Computed values

Crystal & Symmetry & Case & Theory & Remark & Result \\
\hline
Ca2PdCu & P21/m & - & r²SCAN & - & L* 81; CIELAB a* 2; colour coordinate b* 11; C* (CIELAB color) 11 \\
orthorhombic YFe$_5$P$_3$ & Pnma & - & r²SCAN & - & shear modulus 72.9 GPa; elastic modulus 184 GPa; transverse contraction ratio 0.26; mass per unit volume 6.39 g/cc; inverse volume compressibility 125 GPa; elastic anisotropy index Aᵁ 0.62 \\
Pb2ZrTiO6 & Cm & - & r²SCAN & - & elastic constant C$_{44}$ 72.1 GPa; elastic constant C$_{55}$ 62.2 GPa; elastic constant C$_{66}$ 10.5 GPa; elastic constant C$_{15}$ -6.6 GPa; elastic constant C$_{25}$ 8.9 GPa; elastic constant C$_{35}$ 24.8 GPa \\
LiReO3 & R3c & - & r²SCAN & - & mass per unit volume 8.00 g/cc \\
triclinic K$_4$P$_4$O$_{12}$·2H$_2$O & P$\bar{1}$ & - & r²SCAN & - & n(O 2p) per atom summed over filled states 5.0; oxygen 2p band centre (filled states only, valence band top at zero) -2.44 eV \\
DyBi2O4I & P4/mmm & Eu on Bi's site & r2SCAN with HSE06 band edges & further charges may be stable & spectral width of the emission at T = 300 K (h⁺ capture, initial q = -1) 0.36 eV \\
Ba$_2$TiSi$_2$O$_8$ (100) (P4bm)/AlAsO$_4$ (0001) (P3$_1$21) & - & - & r2SCAN+rVV10 & - & separation work 1.81 J m-2; shortest nearest-neighbour distance across the interface 1.72 Å; interface dipole potential step ΔV -1.87 eV \\
tetragonal Co$_8$Pt & I4/mmm & - & PBEsol & - & formation energy per atom 0.00 eV per atom \\
orthorhombic AgNiSbS$_3$ & P2$_1$2$_1$2$_1$ & Te$_{Sb}$ & r2SCAN with HSE06 band edges & - & unpaired-electron count n$_{unp}$ at a net charge of +1 0.00; unpaired-electron count n$_{unp}$ at a net charge of 0 1 \\
TiVBi & I4/mmm & - & r2SCAN+rVV10 & - & E$_{exf}$ per unit area 24.3 meV/Å^2; E$_{exf}$ per atom 46 meV atom⁻¹; exfoliation energy for a more favorable stacking order 33.0 meV/Å^2; density of states D(E$_F$) of the free-standing layer 0.64 per eV per atom; monolayer work function 4.15 eV \\
cubic La$_3$Rh$_4$Ge$_4$ & I$\bar{4}$3m & - & r²SCAN & - & net magnetization 0.049 T; spin polarisation at the Fermi level 62 % \\
monoclinic (NH$_4$)$_3$(HSO$_4$)(SO$_4$) & C2 & - & HSE06 & - & calculated band-gap energy 6.98 eV \\